DFT results

Calculations on CrNiP (Pnma) with r²SCAN yield a volume of the unit cell of 142.1 Å³, a number of atoms in the cell of 12 and a volume per atom of 11.84 Å³.
With MACE-MPA-0 (machine-learned potential), we obtain for Cu4In3Sn (Pmm2) a volume of the unit cell (Z = 1) of 146.6 Å³.
Calculations on PbSb (P4/mmm) with r²SCAN yield a volume of the unit cell of 62.79 Å³ and a number of atoms in the cell of 2.
With r²SCAN, we obtain for TaRuSi (Ima2) a volume of the unit cell of 522.7 Å³, a number of atoms in the cell of 36 and a volume per atom of 14.52 Å³.
Calculations on ZrTi₃N (Cm) with r²SCAN yield a volume of the unit cell of 157.3 Å³ and a number of atoms in the cell of 10.
Calculations on VS (Fm-3m) with GGA-PBEsol (remark: not the ground state) yield a volume of the unit cell (Z = 4) of 113.0 Å³.
With SevenNet-0 (machine-learned potential), we obtain for Ti₂CrN₃ (P3̄m1) a volume of the unit cell of 57.21 Å³ and a number of atoms in the cell of 6.
With r2SCAN+D4, we obtain for ZrTe₃ (P2₁/m) a volume of the unit cell (Z = 2) of 239.2 Å³.